First-principles data

Na2Li2ZrO4 (space group C2/m); r2SCAN (remark: doubtful); hole mass (harmonic mean over directions): 1.485 m_e
AgSbO2 (space group Pma2); rev-vdW-DF2; hole mass (harmonic mean over directions): 1.682 m_e; median energy of the optical transitions: 4.706 eV
C6H8O4 (space group P1), under 4 GPa; LDA (remark: doubtful); hole mass (harmonic mean over directions): 4.195 m_e
Fr3Cs3H2Cl4 (space group C2/m); PBEsol (remark: doubtful); hole mass (harmonic mean over directions): 6.743 m_e